Calculated properties

At the r2SCAN shifted to the HSE06 gap level, zirconium nickel indium antimonide (Zr2Ni2InSb) (I-42d) shows a n⊥c (λ = 589 nm) of 4.42 and a refractive index n in the crystallographic c direction at λ = 589 nm of 4.53. According to r2SCAN, perovskite LaWN3 has a ΔE_hull of 0.0 meV per atom, an E_coh of 6.47 eV/atom, a calculated density of 9.34 g/cm^3 and an E_form (SOC) of -1.209 eV/atom. At the r2SCAN level, intermetallic WMnAl2 (P4mm) shows a density of states at the Fermi energy of 0.25 per eV per atom. According to r2SCAN, Ba2Mn2OSe2F2 (I4/mmm) has a cv at 298 K of 0.352 J g⁻¹ K⁻¹. At the r2SCAN+rVV10 with HSE06 band edges level, V_Pd in PdSeO3 (P21/m) (remark: further charges may be stable) shows an unpaired-spin count for q = -1 of 1 and an unpaired-spin count for q = -2 of 0.00. According to r2SCAN+rVV10, C22H30CoN12O8 (P-1) has a density-of-states mass of conduction electrons of 13 m_0, an effective density of states in the conduction band at 300 K of 1.2e+21 per cm³, an energy of the next same-spin conduction band above the lowest conduction band of 0.51 eV, a separation between the spin-up and spin-down conduction band minima of 0.51 eV, a hole DOS mass mdh of 10 m_0 and an effective density of states in the valence band at 300 K of 8.3e+20 per cm³. According to r2SCAN, intermetallic TaMoCo6 (Pmm2) has a plasma energy of 2.57 eV, an rms electron group velocity at EF of 2.46 ×10⁵ m/s, a ρ0 × λ of 19.8 ×10⁻¹⁶ Ω m², a min. plasma freq. of 1.79 eV, a maximum plasma frequency of 3.33 eV and a ρ × λ (best axis) of 12.1 ×10⁻¹⁶ Ω m². According to r2SCAN+rVV10, FrCmPo2 (R-3m) has a ΔE_hull of 0.0 meV per atom, a calculated density of 8.42 g/cm^3, a total magnetic moment of 0.00 μB per formula unit and an E_form (SOC) of -1.179 eV/atom. According to HSE06, TlBiCdCl6 (P-31c) has a computed band-gap energy of 4.32 eV. According to r2SCAN, lanthanum niobium nitride (La2Nb2N3) (C2/m) has a volume per atom of 16.4 Å³/atom. At the r2SCAN level, intermetallic Y5Pd2Ga (I4/mcm) shows a plasma energy of 2.08 eV, an rms electron group velocity at EF of 2.07 ×10⁵ m/s, a ρ0 × λ of 26.2 ×10⁻¹⁶ Ω m², a min. plasma freq. of 2.02 eV, a maximum plasma frequency of 2.20 eV and a ρ × λ (best axis) of 24.2 ×10⁻¹⁶ Ω m². At the PET-OMat-S (machine-learned potential) level, gold carbide (Au2C) (P63/mmc) shows a volume per atom of 14.8 Å³/atom. At the r2SCAN level, sodium silver fluoride (NaAgF6) (R-3) shows a me* of 22.00 m_0. At the r2SCAN+D4 level, orthopyroxene-type MnGeO3 (remark: in its own antiferromagnetic order) shows a magnetic moment per atom of 0.00 Bohr magnetons per atom. According to HSE06, as a correction to r2SCAN+rVV10, the luzonite-type In0.25Ga0.75As (110) surface has a HSE06 ionization potential of the most stable surface of 5.24 eV and a surface HSE06 electron affinity of 4.08 eV. According to r2SCAN+rVV10 with HSE06 band edges, Tb_K in K4GeSe4 (P-43n) (site 24i at 0.09 0.35 0.87, in the growth that favours it most) has a ΔEf(q = +2) with the Fermi energy at the VBM of -0.64 eV, a ΔEf(q = 0) with the Fermi energy at the VBM of 3.02 eV, a ΔEf(q = -1) with the Fermi energy at the VBM of 5.69 eV and a ΔEf(q = -2) with the Fermi energy at the VBM of 8.32 eV.